GaAl2P3 in P-4m2, temperature: 300, doping: 20 / r²SCAN with spin-orbit coupling / electron conductivity effective mass m*_c (n = 10²⁰ cm⁻³, T = 300 K): 0.41 m₀ / maximum n-type power factor at room temperature (τ = 10 fs): 8.5 μW/(cm K²) / maximum n-type power factor along the best axis at room temperature (τ = 10 fs): 9.3 μW/(cm K²) / p-type conductivity mass at room temperature and a doping level of 10²⁰ cm⁻³: 0.71 m₀ / peak thermoelectric power factor (PF) for holes at room temperature with a constant relaxation time of 10 fs: 13.5 μW/(cm K²) / p-type PF_max (best axis, 300 K, τ = 10 fs): 15.9 μW/(cm K²)